Computed values

[DFT-r2SCAN] BaCu₉Ge₄ (space group I4/mcm, No. 140): width of the photon-energy range with hyperbolic dispersion = 0.00 eV, average interband ε₂ between 800 and 2500 nm = 45
[DFT-r2SCAN] Ba6RuAu (space group R-3): elastic tensor component C11 = 22.2 GPa, elastic tensor component C12 = 7.1 GPa, elastic tensor component C13 = 7.0 GPa, elastic tensor component C33 = 28.5 GPa, elastic tensor component C44 = 7.3 GPa, elastic tensor component C14 = -1.9 GPa
[DFT-PBEsol] Al₂S₂Se (space group Imm2, No. 44): transverse wave speed c_T in a polycrystalline solid = 2.649 km/s, Θ_D (elastic) = 311.0 K
[DFT-r2SCAN] V5Mo2Al (space group I4/mmm): elastic tensor component C11 = 320 GPa, elastic tensor component C12 = 149 GPa, elastic tensor component C13 = 155 GPa, elastic tensor component C33 = 310 GPa, elastic tensor component C44 = 85.5 GPa, elastic tensor component C66 = 88.0 GPa
[DFT-r2SCAN] BaMgO₂ (space group P3₁21, No. 152), (10-10) surface: E_vac − E_VBM = 3.29 eV
[DFT-r2SCAN] Sc₄AuAsTe₂ (space group P2/m, No. 10): mean Bader basin volume V_Bader of Sc = 11.8 Å^3, mean Bader basin volume V_Bader of Au = 33.9 Å^3, mean Bader basin volume V_Bader of As = 31.4 Å^3, mean Bader basin volume V_Bader of Te = 37.4 Å^3
[DFT-r2SCAN] Gd3MgPdCd2Ga2 (space group Amm2): gadolinium 5d density of states at the Fermi energy per eV per gadolinium atom = 0.78, gadolinium 4f density of states at the Fermi energy per eV per gadolinium atom = 0.043, palladium 4d density of states at the Fermi energy per eV per palladium atom = 0.091, cadmium 4d density of states at the Fermi energy per eV per cadmium atom = 0.013, gallium 4s density of states at the Fermi energy per eV per gallium atom = 0.014, gallium 4p density of states at the Fermi energy per eV per gallium atom = 0.53
[DFT-PBEsol] Li₂CaHfF₈ (space group I-4, No. 82), neutral F vacancy (VF) (next to 1 Li), 24-atom supercell: net spin magnetisation per cell = 1 μ_B, max. atomic spin moment m_s = 0.138 μ_B
[r2SCAN+rVV10] KBCl₄ (space group P2₁/m, No. 11): elastic tensor component C46 = -0.1 GPa
[HSE06+BSE] LuGaB₂O₆ (space group R-3, No. 148), (0001) in-plane biaxial strain of -3% (remark: doubtful): ground-state direct-exciton binding energy = 1.742 eV, lowest optically allowed excitonic transition energy = 5.580 eV, 589 nm refractive index with excitonic contributions included = 1.911
[r2SCAN+rVV10] Ba3Zn (space group Cmcm): calculated band-gap energy = 0.00 eV
[MS2] tetragonal Ni₃P, +2.4% strain along [001], no Poisson relaxation: calculated band-gap energy = 0.00 eV; vs experiment: unstrained Ni3P (I-4): band gap 0 eV (a metal, no gap)